Computed values

## AgCuGa2Te2Se2 (C2, #5), nitrogen replacing tellurium (NTe), growth conditions giving the lowest defect formation energy
r2SCAN+rVV10 with HSE06 band edges results
ΔH_f (E_F = E_VBM + E_g/2): 2.17 eV

## MgZrN2 (R-3m), N vacancy, in the growth that favours it most
r2SCAN with HSE06 band edges results
remark: further charges may be stable
ΔH_f (E_F = E_VBM + E_g/2): -0.22 eV

## Ag2GaAlS4 (I-4, #82), hydrogen at an interstitial site (H_i), growth conditions giving the lowest defect formation energy
r2SCAN with HSE06 band edges results
ΔH_f (E_F = E_VBM + E_g/2): 1.58 eV

## CuPt2S4 (P2/m, #10), bromine replacing sulfur (BrS), 2m site (0.25, 0, 0.76), most favorable growth conditions for the defect
r2SCAN with HSE06 band edges results
ΔH_f (E_F = E_VBM + E_g/2): 1.18 eV